Mg$_6$SSe$_2$Te$_3$ (Pm) (-1.2% biaxial strain in the (100) plane) was studied in PBEsol, where its lowest optical-branch frequency at the BZ center (negative for an imaginary mode) equals 34.16 1/cm, its direction-averaged optical dielectric constant equals 5.239 and its isotropically averaged refractive index n(λ → ∞) equals 2.289.
Zr$_2$Nd$_2$O$_5$S$_2$ (I4/mmm) was studied in r2SCAN (remark: 4f levels left out), where its calculated band gap equals 2.8 eV.